Computed values

BaZrN2 (P4/nmm, no. 129), S at the N position, Wyckoff site 2c, atomic coordinates 0.25, 0.25, 0.68
functional: DFT-HSE06
transition level above valence band (+1/0): 2.07 eV
transition level below conduction band (+1/0): 0.00 eV

Sc3Sb2Te (P63/mmc, no. 194)
functional: DFT-r2SCAN
phonon energy below which half of the resistivity at 77 K lies: 14 meV

Sc4FePt3 (P4/mmm, no. 123)
functional: DFT-r2SCAN
states at the Fermi level: 0.68 per eV per atom

1T-ZrTe2 (P-3m1), +1% uniaxial strain along [11-20]
functional: rVV10
lowest optical phonon at the zone centre (negative if imaginary): 96.60 cm⁻¹

Mg3[BPO4(OH)3]2·6H2O (P-1, no. 2)
functional: r2SCAN+rVV10
elastic constant (C44): 30.0 GPa
elastic constant (C55): 31.4 GPa
elastic constant (C66): 39.5 GPa
elastic constant (C14): -2.5 GPa
elastic constant (C15): 7.9 GPa
elastic constant (C16): -3.7 GPa

Co5Si3 (P63/mcm, no. 193)
functional: DFT-r2SCAN
density: 7.21 g/cm³
energy above competing phases: 46 meV/atom
cohesive energy: 5.00 eV/atom
states at Fermi level: 0.58 per eV per atom

copper(II) molybdate-III
functional: r2SCAN shifted to the HSE06 gap
refractive index at 589 nm (at 34° from c): 2.28
refractive index at 589 nm (at 24° from b): 2.58
refractive index at 589 nm (at 39° from a): 2.71

Hf3NbIn2 (Cmmm)
functional: DFT-r2SCAN
volume: 21 Å³ per atom

Zn3Ga2Se6 (R3)
functional: DFT-r2SCAN
energy above hull: 23 meV/atom
cohesive energy: 3.07 eV/atom
density: 5.10 g/cm³

SrRh2Ga2 (Fddd, no. 70)
functional: DFT-r2SCAN
plasmonic quality −ε1/ε2 at 633 nm: 0.13
sunlight absorbed by an opaque piece: 46 %
daylight through a 10 nm film: 29 %
width of hyperbolic range: 0.00 eV
mean interband ε2 from 800 to 2500 nm: 38

Sr6Bi2SbI3 (C2/m, no. 12)
functional: r2SCAN+rVV10
mean Bader basin volume (Sr): 22.1 Å³
mean Bader basin volume (Bi): 59.8 Å³
mean Bader basin volume (Sb): 57.9 Å³
mean Bader basin volume (I): 56.3 Å³

In2AlN2Sb (P3m1)
functional: DFT-r2SCAN
lowest optical phonon at the zone centre (negative if imaginary): 28.49 cm⁻¹

V3Cr7 (C2/m, no. 12)
functional: DFT-r2SCAN
density: 6.68 g/cm³

Hf14ZrTcO32 (P1, no. 1)
functional: DFT-r2SCAN
remark: the magnetic order is undecided
net magnetic moment: 0.1 μB per atom

LiTi2C (R3m, no. 160)
functional: rev-vdW-DF2
density of states within about 0.2 eV of the Fermi level: 0.913 states/eV per atom
mean Fermi velocity: 1.901 10⁵ m/s

Ba2YHO3 (P4/nmm, no. 129), O monovacancy, Wyckoff site 2c, atomic coordinates 0.25, 0.25, 0.92
functional: r2SCAN with HSE06 band edges
remark: further charges may be stable
transition level above valence band (+2/+1): 2.90 eV
transition level below conduction band (+2/+1): 1.69 eV
transition level above valence band (+1/0): 3.57 eV
transition level below conduction band (+1/0): 1.02 eV

Ca5TiN4F2 (Amm2, no. 38)
functional: DFT-r2SCAN
refractive indices for light polarised (along a): 2.086
refractive indices for light polarised (along b): 2.168
refractive indices for light polarised (along c): 2.147

ordered Si0.5Ge0.5 (P63mc, no. 186)
functional: PET-OMat-S (machine-learned potential)
bulk modulus: 73 GPa

α-diplatinum silicide
functional: DFT-r2SCAN
phonon energy below which half of the resistivity at 77 K lies: 9.3 meV

Zr2PdP3 (P-4m2, no. 115)
functional: DFT-HSE06
remark: without LO-TO splitting
highest zone-center phonon frequency: 330 cm⁻¹

ScSnF7 (P21, no. 4)
functional: DFT-r2SCAN
electrons per atom (filled shells, F 2p): 5.6
band centre from the valence band top (filled shells, F 2p): -1.78 eV

Ca5Bi3H (P63/mcm, no. 193)
functional: r2SCAN+rVV10 shifted to the HSE06 gap
theoretical onset above band gap: 0.88 eV
onset of direct absorption at 10 per μm: 1.82 eV
direct absorption at 589 nm: 14 per μm
efficiency of an ideal solar cell 0.5 μm thick by direct absorption: 2.9 %

Zr5Te6 (P-3m1), La substituting for Zr (site 1 of 4), 1 in 15
functional: DFT-r2SCAN
substitution energy: -0.6 eV

Y6SiAs2Se3 (C2/m, no. 12)
functional: DFT-r2SCAN
mean Bader charge (Y): 1.77 e
mean Bader charge (Si): -2.17 e
mean Bader charge (As): -1.94 e
mean Bader charge (Se): -1.52 e

wurtzite GaN (P63mc), Ga vacancy
functional: DFT-r2SCAN
transition level above valence band (+1/0): 0.04 eV
transition level above valence band (0/-1): 0.98 eV
transition level above valence band (-1/-2): 1.36 eV
transition level above valence band (-2/-3): 1.74 eV

ZrTa3N6 (P21/m, no. 11)
functional: DFT-r2SCAN
shear modulus: 150 GPa
Young's modulus: 386 GPa
Poisson ratio: 0.28
density: 10.9 g/cm³
hydrostatic bulk modulus: 295 GPa
universal anisotropy index: 0.21

Sr5Zn4Al (P4/mmm, no. 123)
functional: DFT-r2SCAN
unscreened plasma energy of free electrons: 4.57 eV
least unscreened plasma energy over polarisations: 4.20 eV
lowest plasmon: 9.50 eV
plasmonic quality −ε1/ε2 at 633 nm: 0.52
sunlight absorbed by an opaque piece: 33 %
daylight through a 10 nm film: 36 %

ZrAuZn (P-6m2, no. 187)
functional: DFT-r2SCAN
field gradient Vzz (Zr): -2.16 ×10²¹ V/m²
field gradient's asymmetry (Zr): 0.00
quadrupole coupling size (Zr): 9.19 MHz
highest NQR line (Zr): 2.76 MHz
field gradient Vzz (Zn): 7.94 ×10²¹ V/m²
field gradient's asymmetry (Zn): 0.00

Mg3NF3 (Pm-3m, no. 221), 300 K
functional: DFT-r2SCAN
median free path (heat carriers): 34 nm
median speed (heat carriers): 4.6 km/s
median lifetime (heat carriers): 7.0 ps

phenacite-type germanium(IV) nitride
functional: GW (G0W0 from r2SCAN)
theoretical least direct gap: 4.02 eV
quasiparticle weight at valence top: 0.78
quasiparticle weight at conduction bottom: 0.82
theoretical band gap with spin-orbit coupling: 4.02 eV
theoretical least direct gap with spin-orbit coupling: 4.02 eV

IrPtCu2 (R-3m)
functional: DFT-r2SCAN
absorption of a small sphere in water (400 to 700 nm): 15 μm²/μm³
absorption of a small sphere in water (700 to 1350 nm): 3.3 μm²/μm³

Pd2PtIn3 (P-3m1)
functional: WC
density of states within about 0.4 eV of the Fermi level: 0.366 states/eV per atom
highest zone-centre vibration of the computed cell: 152.2 cm⁻¹